First-principles data

Sc2ZnGe2 (P4/mbm) | DFT (r2SCAN) | scandium 3d density of states at the Fermi energy per eV per scandium atom 0.58 | zinc 3d density of states at the Fermi energy per eV per zinc atom 0.014 | germanium 4s density of states at the Fermi energy per eV per germanium atom 0.006 | germanium 4p density of states at the Fermi energy per eV per germanium atom 0.16
Ag4InF8 (R-3m) | DFT (r2SCAN) | silver 4d density of states at the Fermi energy per eV per silver atom 0.92 | indium 5s density of states at the Fermi energy per eV per indium atom 0.001 | indium 5p density of states at the Fermi energy per eV per indium atom 0.004 | fluorine 2p density of states at the Fermi energy per eV per fluorine atom 0.23
CuInGa (P4_2/mmc) | DFT (r2SCAN) | copper 3d density of states at the Fermi energy per eV per copper atom 0.083 | indium 5s density of states at the Fermi energy per eV per indium atom 0.073 | indium 5p density of states at the Fermi energy per eV per indium atom 0.28 | gallium 4s density of states at the Fermi energy per eV per gallium atom 0.090 | gallium 4p density of states at the Fermi energy per eV per gallium atom 0.34
RbSnGeTe3 (Cmcm) | r2SCAN+rVV10 | tin 5s density of states at the Fermi energy per eV per tin atom 0.085 | tin 5p density of states at the Fermi energy per eV per tin atom 0.037 | germanium 4s density of states at the Fermi energy per eV per germanium atom 0.15 | germanium 4p density of states at the Fermi energy per eV per germanium atom 0.069 | tellurium 5s density of states at the Fermi energy per eV per tellurium atom 0.007 | tellurium 5p density of states at the Fermi energy per eV per tellurium atom 0.20
Mg4AgAu5 (P4/mmm) | DFT (r2SCAN) | silver 4d density of states at the Fermi energy per eV per silver atom 0.039 | gold 5d density of states at the Fermi energy per eV per gold atom 0.047
Cu2AlSe3 (Cc) | DFT (r2SCAN) | copper 3d density of states at the Fermi energy per eV per copper atom 0.63 | aluminum 3p density of states at the Fermi energy per eV per aluminum atom 0.049 | selenium 4p density of states at the Fermi energy per eV per selenium atom 0.57
Zr2Cu2In (P4/mbm) | DFT (r2SCAN) | zirconium 4d density of states at the Fermi energy per eV per zirconium atom 1.16 | copper 3d density of states at the Fermi energy per eV per copper atom 0.18 | indium 5s density of states at the Fermi energy per eV per indium atom 0.019 | indium 5p density of states at the Fermi energy per eV per indium atom 0.11
ZrAgInSn (Pmmm) | DFT (r2SCAN) | zirconium 4d density of states at the Fermi energy per eV per zirconium atom 0.75 | silver 4d density of states at the Fermi energy per eV per silver atom 0.040 | indium 5s density of states at the Fermi energy per eV per indium atom 0.065 | indium 5p density of states at the Fermi energy per eV per indium atom 0.20 | tin 5s density of states at the Fermi energy per eV per tin atom 0.051 | tin 5p density of states at the Fermi energy per eV per tin atom 0.18
Sc4Co7Ge6 (Im-3m) | DFT (r2SCAN) | scandium 3d density of states at the Fermi energy per eV per scandium atom 0.29 | cobalt 3d density of states at the Fermi energy per eV per cobalt atom 0.35 | germanium 4s density of states at the Fermi energy per eV per germanium atom 0.010 | germanium 4p density of states at the Fermi energy per eV per germanium atom 0.14
Ba2Pt4Zn5 (Fmmm) | DFT (r2SCAN) | barium 5d density of states at the Fermi energy per eV per barium atom 0.43 | platinum 5d density of states at the Fermi energy per eV per platinum atom 0.12 | zinc 3d density of states at the Fermi energy per eV per zinc atom 0.006
VNi9In2 (P4/mmm) | DFT (r2SCAN) | vanadium 3d density of states at the Fermi energy per eV per vanadium atom 0.23 | nickel 3d density of states at the Fermi energy per eV per nickel atom 0.64 | indium 5s density of states at the Fermi energy per eV per indium atom 0.048 | indium 5p density of states at the Fermi energy per eV per indium atom 0.093
RaMn2Cm2O7 (I4/mmm) | r2SCAN+U | radium 6d density of states at the Fermi energy per eV per radium atom 0.003 | manganese 3d density of states at the Fermi energy per eV per manganese atom 0.22 | Fermi-level density of states projected onto Cm 6d orbitals (eV⁻¹ per Cm atom) 0.006 | Fermi-level density of states projected onto Cm 5f orbitals (eV⁻¹ per Cm atom) 0.006 | oxygen 2p density of states at the Fermi energy per eV per oxygen atom 0.058
LiY3S4 (Pm-3m) | DFT (r2SCAN) | yttrium 4d density of states at the Fermi energy per eV per yttrium atom 0.46 | sulfur 3p density of states at the Fermi energy per eV per sulfur atom 0.045
Mg2Rh5SnB2 (P4/mbm) | DFT (r2SCAN) | rhodium 4d density of states at the Fermi energy per eV per rhodium atom 0.28 | tin 5s density of states at the Fermi energy per eV per tin atom 0.004 | tin 5p density of states at the Fermi energy per eV per tin atom 0.15 | boron 2p density of states at the Fermi energy per eV per boron atom 0.10
Ti5Nb2Au (I4/mmm) | DFT (r2SCAN) | titanium 3d density of states at the Fermi energy per eV per titanium atom 1.10 | niobium 4d density of states at the Fermi energy per eV per niobium atom 1.00 | gold 5d density of states at the Fermi energy per eV per gold atom 0.11
Ti3Ta2Co2 (C2/m) | DFT (r2SCAN) | titanium 3d density of states at the Fermi energy per eV per titanium atom 0.56 | tantalum 5d density of states at the Fermi energy per eV per tantalum atom 0.55 | cobalt 3d density of states at the Fermi energy per eV per cobalt atom 0.35